r2SCAN predicts that Pd8SiS (P-4, tetragonal) has a bulk modulus of 163 GPa.

r2SCAN+rVV10 gives BaAg2Se2 (C2/c, monoclinic) a shear modulus of 11.3 GPa, a Young's modulus of 31.2 GPa, a Poisson ratio of 0.38, a density of 6.05 g/cm³, a hydrostatic bulk modulus of 41.7 GPa and a universal anisotropy index of 7.1.

HSE06 + SOC gives p-type conduction in Sr3TeS2 (P-3m1, trigonal) a Seebeck coefficient at 600 K (doping 1e+18 per cm³) of 543 μV/K, a Seebeck coefficient at 600 K (doping 1e+19 per cm³) of 346 μV/K, a Seebeck coefficient at 600 K (doping 1e+20 per cm³) of 158 μV/K and a Seebeck coefficient at 600 K (doping 1e+21 per cm³) of 45 μV/K.

r2SCAN predicts that the inner-shell 3d electrons of Y atoms in Y3Rh4Ge13 (Pm-3n, cubic) (reference: yttrium, in space group 194) has a binding energy from the Fermi level of 156.44 eV, a binding energy shift of 0.64 eV, an initial state part of the shift of 0.32 eV and a screening part of the shift of 0.32 eV.

r2SCAN predicts that Rh5Sn3 (Pbam) has a permittivity at 633 nm (ε1) of -5.0 and a permittivity at 633 nm (ε2) of 25.

r2SCAN+rVV10 predicts that NbC(100)/KCl(100), coincidence cell 2 (remark: this method failed a lab check: work of separation) has a work of separation of 0.348 J/m².

r2SCAN+rVV10 predicts that Sr4Sb2S (I-42d, tetragonal) has a bulk modulus of 35 GPa.

LDA gives a neutral O-site vacancy in Sc3O (P6_3/mcm, hexagonal) (O-rich limit, 24-atom supercell) (remark: doubtful: it includes the strain energy of another functional's geometry) a formation energy of 7.1 eV.

PBEsol gives BaSr3Mg2As4 (Cm, monoclinic) (uniaxial [001] strain of +0.75%) a lowest optical phonon at the zone centre (negative if imaginary) of 66.82 cm⁻¹.

r2SCAN predicts that the (100) surface plane of FeCo3 (P4/mmm, tetragonal) (2 Co termination above FeCo) has a work function of 3.9 eV.

r2SCAN predicts that PrFeSi2 (Cmcm, orthorhombic) has a shear modulus of 70.4 GPa, a Young's modulus of 172 GPa, a Poisson ratio of 0.22, a density of 5.81 g/cm³, a hydrostatic bulk modulus of 102 GPa and a universal anisotropy index of 0.17.

r2SCAN gives Pb4CdS2Te3 (Cm) (at 2 GPa) a hole mass (harmonic mean over directions) of 0.221 m_e.